Calculated properties

Calculations on PtPd6Ba2P (C2/m, no. 12) with r²SCAN yield a P 3p orbital occupancy per atom of 3.5 and a P 3p-band center vs. EF (occupied states) of -4.67 eV.
With r²SCAN, we obtain for LaRh2B2 (I4/mmm) a La 5d orbital occupancy per atom of 1.9, a La 5d-band center vs. EF (occupied states) of -2.81 eV, a La 4f orbital occupancy per atom of 0.2, a La 4f-band center vs. EF (occupied states) of -2.10 eV, a Rh 4d orbital occupancy per atom of 8.1 and a Rh 4d-band center vs. EF (occupied states) of -3.64 eV.
Calculations on SrN2I2 (C2/m, no. 12) with r2SCAN+rVV10 yield a N 2p orbital occupancy per atom of 3.0, a normalized first moment of the occupied N 2p projected density of states about the VBM of -4.75 eV, an I 5p orbital occupancy per atom of 5.7 and a normalized first moment of the occupied I 5p projected density of states about the VBM of -0.75 eV.
Calculations on In3Zn3Ti2 (Pmmm, no. 47) with r²SCAN yield a Ti 3d orbital occupancy per atom of 3.2, a Ti 3d-band center vs. EF (occupied states) of -1.44 eV, a Zn 3d orbital occupancy per atom of 10, a Zn 3d-band center vs. EF (occupied states) of -7.56 eV, an In 5s orbital occupancy per atom of 1.2 and an In 5s-band center vs. EF (occupied states) of -6.34 eV.
With r²SCAN, we obtain for GaPtCu2 (F-43m, no. 216) a Ga 4p orbital occupancy per atom of 2.6 and a Ga 4p-band center vs. EF (occupied states) of -4.38 eV.
With r²SCAN, we obtain for HgK2Cl2F2 (Pbam, no. 55) a K 3p orbital occupancy per atom of 6.0, a normalized first moment of the occupied K 3p projected density of states about the VBM of -11.19 eV, a Hg 5d orbital occupancy per atom of 10, a normalized first moment of the occupied Hg 5d projected density of states about the VBM of -4.78 eV, a Cl 3p orbital occupancy per atom of 5.6 and a normalized first moment of the occupied Cl 3p projected density of states about the VBM of -1.68 eV.
Calculations on LaHfPt2Al (I-4m2) with r²SCAN yield a La 5d orbital occupancy per atom of 2.0, a La 5d-band center vs. EF (occupied states) of -2.43 eV, a La 4f orbital occupancy per atom of 0.2, a La 4f-band center vs. EF (occupied states) of -2.03 eV, a Hf 5d orbital occupancy per atom of 2.9 and a Hf 5d-band center vs. EF (occupied states) of -2.84 eV.
With r²SCAN, we obtain for elpasolite AlNaK2H6 a K 3p orbital occupancy per atom of 6.0, a normalized first moment of the occupied K 3p projected density of states about the VBM of -13.10 eV, an Al 3p orbital occupancy per atom of 2.2, a normalized first moment of the occupied Al 3p projected density of states about the VBM of -2.62 eV, a H 1s orbital occupancy per atom of 1.4 and a normalized first moment of the occupied H 1s projected density of states about the VBM of -1.94 eV.
With r²SCAN, we obtain for Sc2NiAl8 (P4/mmm) a Sc 3d orbital occupancy per atom of 2.2, a Sc 3d-band center vs. EF (occupied states) of -2.22 eV, a Ni 3d orbital occupancy per atom of 8.9, a Ni 3d-band center vs. EF (occupied states) of -2.96 eV, an Al 3p orbital occupancy per atom of 2.2 and an Al 3p-band center vs. EF (occupied states) of -3.78 eV.
With r²SCAN, we obtain for PtPd6Ca3B2 (R-3m, no. 166) a Pd 4d orbital occupancy per atom of 9.3, a Pd 4d-band center vs. EF (occupied states) of -3.60 eV, a Pt 5d orbital occupancy per atom of 9.3, a Pt 5d-band center vs. EF (occupied states) of -2.69 eV, a B 2p orbital occupancy per atom of 2.4 and a B 2p-band center vs. EF (occupied states) of -4.61 eV.
Calculations on CoZrHfAs (P21/m, no. 11) with r²SCAN yield a Hf 5d orbital occupancy per atom of 3.1, a Hf 5d-band center vs. EF (occupied states) of -2.19 eV, a Zr 4d orbital occupancy per atom of 3.1, a Zr 4d-band center vs. EF (occupied states) of -2.21 eV, a Co 3d orbital occupancy per atom of 7.8 and a Co 3d-band center vs. EF (occupied states) of -1.97 eV.
Calculations on Cs3I2Cl (P-3m1, no. 164) with r2SCAN+rVV10 yield a Cs 5p orbital occupancy per atom of 6.0, a normalized first moment of the occupied Cs 5p projected density of states about the VBM of -6.82 eV, an I 5p orbital occupancy per atom of 5.8, a normalized first moment of the occupied I 5p projected density of states about the VBM of -0.31 eV, a Cl 3p orbital occupancy per atom of 5.8 and a normalized first moment of the occupied Cl 3p projected density of states about the VBM of -1.21 eV.
With r2SCAN+U, we obtain for Fe2CdAsO4 (C2/c, no. 15) an As 4p orbital occupancy per atom of 2.1, a normalized first moment of the occupied As 4p projected density of states about the VBM of -4.53 eV, an O 2p orbital occupancy per atom of 5.1 and a normalized first moment of the occupied O 2p projected density of states about the VBM of -4.64 eV.
With r2SCAN+U, we obtain for Co3OF5 (Cm, no. 8) a Co 3d orbital occupancy per atom of 7.0, a normalized first moment of the occupied Co 3d projected density of states about the VBM of -3.09 eV, an O 2p orbital occupancy per atom of 5.0, a normalized first moment of the occupied O 2p projected density of states about the VBM of -2.87 eV, a F 2p orbital occupancy per atom of 5.7 and a normalized first moment of the occupied F 2p projected density of states about the VBM of -4.55 eV.
With r²SCAN, we obtain for Zn2Rh3Mg3B (P-62m, no. 189) a Rh 4d orbital occupancy per atom of 8.6, a Rh 4d-band center vs. EF (occupied states) of -2.70 eV, a Zn 3d orbital occupancy per atom of 10, a Zn 3d-band center vs. EF (occupied states) of -7.75 eV, a B 2p orbital occupancy per atom of 2.6 and a B 2p-band center vs. EF (occupied states) of -4.27 eV.
Calculations on TlCu2F4 (C2/c) with r2SCAN+U yield a F 2p orbital occupancy per atom of 5.7 and a normalized first moment of the occupied F 2p projected density of states about the VBM of -5.14 eV.
Calculations on InPt9Cr2 (P4/mmm, no. 123) with r²SCAN yield a Cr 3d orbital occupancy per atom of 4.9, a Cr 3d-band center vs. EF (occupied states) of -2.09 eV, a Pt 5d orbital occupancy per atom of 9.0, a Pt 5d-band center vs. EF (occupied states) of -3.51 eV, an In 5s orbital occupancy per atom of 1.2 and an In 5s-band center vs. EF (occupied states) of -6.66 eV.
With r2SCAN+rVV10, we obtain for C14H12Br2O2 (P-1) a Br 4p orbital occupancy per atom of 5.0 and a normalized first moment of the occupied Br 4p projected density of states about the VBM of -2.62 eV.
With r²SCAN, we obtain for Au3Mg2Ba (Cmcm, no. 63) a Ba 5p orbital occupancy per atom of 6.0, a Ba 5p-band center vs. EF (occupied states) of -14.24 eV, an Au 5d orbital occupancy per atom of 9.8 and an Au 5d-band center vs. EF (occupied states) of -4.73 eV.
Calculations on La2OsAgC (P4/mmm) with r²SCAN yield a La 5d orbital occupancy per atom of 2.1, a La 5d-band center vs. EF (occupied states) of -2.22 eV, a La 4f orbital occupancy per atom of 0.2, a La 4f-band center vs. EF (occupied states) of -1.83 eV, an Os 5d orbital occupancy per atom of 6.8 and an Os 5d-band center vs. EF (occupied states) of -2.23 eV.
With r²SCAN, we obtain for KCdAu3C6N6 (P312, no. 149) a K 3p orbital occupancy per atom of 6.0, a normalized first moment of the occupied K 3p projected density of states about the VBM of -12.40 eV, a Cd 4d orbital occupancy per atom of 9.9, a normalized first moment of the occupied Cd 4d projected density of states about the VBM of -7.05 eV, an Au 5d orbital occupancy per atom of 9.5 and a normalized first moment of the occupied Au 5d projected density of states about the VBM of -2.69 eV.
Calculations on Ni3Ce2Si5 (Ibam, no. 72) with r²SCAN yield a Ce 5d orbital occupancy per atom of 2.6, a Ce 5d-band center vs. EF (occupied states) of -3.30 eV, a Ce 4f orbital occupancy per atom of 1.1, a Ce 4f-band center vs. EF (occupied states) of -0.56 eV, a Ni 3d orbital occupancy per atom of 8.9 and a Ni 3d-band center vs. EF (occupied states) of -2.63 eV.
Calculations on C12H8CdN4O2 (P21/c) with r2SCAN+rVV10 yield a Cd 4d orbital occupancy per atom of 10, a normalized first moment of the occupied Cd 4d projected density of states about the VBM of -7.05 eV, a C 2p orbital occupancy per atom of 2.6, a normalized first moment of the occupied C 2p projected density of states about the VBM of -5.72 eV, an O 2p orbital occupancy per atom of 4.8 and a normalized first moment of the occupied O 2p projected density of states about the VBM of -3.79 eV.
Calculations on Au6Mg12Ba (R-3m, no. 166) with r²SCAN yield a Ba 5p orbital occupancy per atom of 6.0, a Ba 5p-band center vs. EF (occupied states) of -14.26 eV, an Au 5d orbital occupancy per atom of 9.8 and an Au 5d-band center vs. EF (occupied states) of -5.08 eV.
With r²SCAN, we obtain for Cu5RhY6 (Cmmm, no. 65) an Y 4d orbital occupancy per atom of 2.2, an Y 4d-band center vs. EF (occupied states) of -2.04 eV, a Rh 4d orbital occupancy per atom of 8.4, a Rh 4d-band center vs. EF (occupied states) of -2.42 eV, a Cu 3d orbital occupancy per atom of 9.7 and a Cu 3d-band center vs. EF (occupied states) of -3.15 eV.
Calculations on GaBa4I2Br (P2/m, no. 10) with r2SCAN+rVV10 yield an I 5p orbital occupancy per atom of 5.7, an I 5p-band center vs. EF (occupied states) of -5.22 eV, a Br 4p orbital occupancy per atom of 5.8 and a Br 4p-band center vs. EF (occupied states) of -6.04 eV.
With r2SCAN+rVV10, we obtain for C10H12Ag2N2O6S8 (P21/c, no. 14) a N 2p orbital occupancy per atom of 1.8, a normalized first moment of the occupied N 2p projected density of states about the VBM of -9.45 eV, a H 1s orbital occupancy per atom of 0.6, a normalized first moment of the occupied H 1s projected density of states about the VBM of -6.34 eV, a S 3p orbital occupancy per atom of 3.8 and a normalized first moment of the occupied S 3p projected density of states about the VBM of -4.61 eV.
Calculations on Lu2PoO2 (I4/mmm, no. 139) with r²SCAN yield a Lu 5d orbital occupancy per atom of 1.3, a normalized first moment of the occupied Lu 5d projected density of states about the VBM of -4.68 eV, a Lu 4f orbital occupancy per atom of 14, a normalized first moment of the occupied Lu 4f projected density of states about the VBM of -5.03 eV, a Po 6p orbital occupancy per atom of 4.6 and a normalized first moment of the occupied Po 6p projected density of states about the VBM of -2.56 eV.
With r2SCAN+rVV10, we obtain for C10H8Cl2N2O3S2Sb2 (P-1, no. 2) a S 3p orbital occupancy per atom of 4.2, a normalized first moment of the occupied S 3p projected density of states about the VBM of -2.45 eV, a Cl 3p orbital occupancy per atom of 5.5 and a normalized first moment of the occupied Cl 3p projected density of states about the VBM of -1.81 eV.
Calculations on Ir2FeMo (I4/mmm, no. 139) with r²SCAN yield a Mo 4d orbital occupancy per atom of 5.2, a Mo 4d-band center vs. EF (occupied states) of -3.32 eV, a Fe 3d orbital occupancy per atom of 6.6, a Fe 3d-band center vs. EF (occupied states) of -3.07 eV, an Ir 5d orbital occupancy per atom of 7.9 and an Ir 5d-band center vs. EF (occupied states) of -3.48 eV.
With r²SCAN, we obtain for AmCuOSe (P4/nmm, no. 129) an O 2p orbital occupancy per atom of 4.7, an O 2p-band center vs. EF (occupied states) of -4.14 eV, a Se 4p orbital occupancy per atom of 4.7 and a Se 4p-band center vs. EF (occupied states) of -3.81 eV.
With r²SCAN, we obtain for NiLa4B14 (P4/mnc, no. 128) a B 2p orbital occupancy per atom of 2.4 and a B 2p-band center vs. EF (occupied states) of -4.18 eV.